PbZnSiS$_{4}$ (space group R3m, no. 160) was studied in PBE+D3(BJ), where its unit cell volume (hexagonal axes, Z = 3) equals 466.1 Å³.